Computed values

formula  symmetry  system  method  remark  result
Ba5Ga5Si  P-6m2, no. 187  Ge-for-Si substitution, 1 in 4  r²SCAN  doubtful  average DOS within approximately ±0.4 eV of the Fermi level 0.337 states/eV per atom
NbCoNiAl  F-43m, no. 216  -  r²SCAN  -  average DOS within approximately ±0.4 eV of the Fermi level 0.651 states/eV per atom; spin polarisation in the vicinity of the Fermi level -41.51 %; maximum local spin moment 1.450 Bohr magnetons
BaZn2Al5  Immm  -  r2SCAN+SOC  -  average DOS within approximately ±0.4 eV of the Fermi level 0.274 states/eV per atom
Nb3W3Mo  Cm  -  r2SCAN+rVV10  -  average DOS within approximately ±0.4 eV of the Fermi level 0.599 states/eV per atom
Pt3PdTe8  C2/m, no. 12  -  optB88-vdW  -  average DOS within approximately ±0.4 eV of the Fermi level 0.376 states/eV per atom
WMoSi4  P4/mmm  -  LDA  -  average DOS within approximately ±0.4 eV of the Fermi level 0.131 states/eV per atom
D024 TiPt3  P63/mmc  +3.38% shear strain between [0001] and [11-20]  optPBE-vdW  -  average DOS within approximately ±0.4 eV of the Fermi level 0.603 states/eV per atom
Nb4P2BN  P-3m1, no. 164  1 + 1 superlattice  optB88-vdW  -  average DOS within approximately ±0.4 eV of the Fermi level 0.409 states/eV per atom
VRuRhZn  F-43m  Ti substituting for V, 1 in 8  r2SCAN+D3(BJ)-ATM  -  average DOS within approximately ±0.4 eV of the Fermi level 0.205 states/eV per atom
La4Bi3Te  P2/c, no. 13  -0.5% biaxial strain in the (100) plane  HISS  -  average DOS within approximately ±0.4 eV of the Fermi level 0.262 states/eV per atom; energy relative to the unstrained structure 0.482 meV/atom; mean in-plane stress σ_∥ (positive = tensile) -0.431 GPa
ZrTiSi  P31m  neutral Si-on-Ti antisite, 27-atom cell  r²SCAN  -  average DOS within approximately ±0.4 eV of the Fermi level 0.604 states/eV per atom
Mg3Pt4Zn  C2/m, no. 12  Ca-for-Mg substitution (next to 8 Pt and 4 Zn), 1 in 12  r²SCAN  -  average DOS within approximately ±0.4 eV of the Fermi level 0.237 states/eV per atom
MnCo2Sn  Fm-3m, no. 225  Ge-for-Co substitution, 6.25% Ge  r²SCAN  -  average DOS within approximately ±0.4 eV of the Fermi level 0.367 states/eV per atom; spin polarisation in the vicinity of the Fermi level 15.35 %; total magnetization of the cell 45.1 Bohr magnetons; maximum local spin moment 3.598 Bohr magnetons
Y8S3  R-3m, no. 166  -  r²SCAN  -  average DOS within approximately ±0.4 eV of the Fermi level 0.999 states/eV per atom
BaLuP2O8  P-3m1, no. 164  -1% biaxial strain in the (0001) plane  optB86b-vdW  -  average DOS within approximately ±0.4 eV of the Fermi level 0.768 states/eV per atom
Ta2Si (ditantalum silicide)  I4/mcm, no. 140  Ti-for-Ta substitution, 1 in 16  r²SCAN  -  average DOS within approximately ±0.4 eV of the Fermi level 0.546 states/eV per atom
MnAgCu2  R-3m, no. 166  -  OFR2  -  average DOS within approximately ±0.4 eV of the Fermi level 0.385 states/eV per atom; maximum local spin moment 3.916 Bohr magnetons
Pt5In  C2/m  -  r2SCAN-L  -  average DOS within approximately ±0.4 eV of the Fermi level 0.929 states/eV per atom
MoN (molybdenum mononitride)  P6_3/mmc, no. 194  Au-for-Mo substitution (site 2 of 2), 1 in 16  HSE  -  average DOS within approximately ±0.4 eV of the Fermi level 0.308 states/eV per atom
Cu3AsS2Se2  Fmm2, no. 42  -  r²SCAN  -  average DOS within approximately ±0.4 eV of the Fermi level 0.274 states/eV per atom
Hf10Al6N  P-31m, no. 162  -  MS-B86bl  -  average DOS within approximately ±0.4 eV of the Fermi level 0.744 states/eV per atom
Ga6NAs4Sb  Cm  -  r²SCAN  -  average DOS within approximately ±0.4 eV of the Fermi level 0.086 states/eV per atom
Mg5In  C2/m, no. 12  Zn-for-Mg substitution (site 3 of 3), 1 in 45  HISS  doubtful  average DOS within approximately ±0.4 eV of the Fermi level 0.322 states/eV per atom
Ru2O5  C2/m, no. 12  -  HSE  -  average DOS within approximately ±0.4 eV of the Fermi level 0.218 states/eV per atom